Calculated properties

Task: estimate the r2SCAN+rVV10 result for BiCaSbZn<sub>2</sub> (P3m1, trigonal).
Answer: quadrupole coupling size (Bi) 23.3 MHz, highest NQR line (Bi) 3.88 MHz, field gradient Vzz (Sb) -4.97 ×10²¹ V/m², field gradient's asymmetry (Sb) 0.00, quadrupole coupling size (Sb) 65.2 MHz and highest NQR line (Sb) 19.6 MHz

Task: estimate the r2SCAN+rVV10 result for BaBr<sub>6</sub>KLa (P-31c, trigonal).
Answer: quadrupole coupling size (Ba) 23.4 MHz, highest NQR line (Ba) 11.7 MHz, field gradient Vzz (La) 1.16 ×10²¹ V/m², field gradient's asymmetry (La) 0.00, quadrupole coupling size (La) 5.76 MHz and highest NQR line (La) 1.23 MHz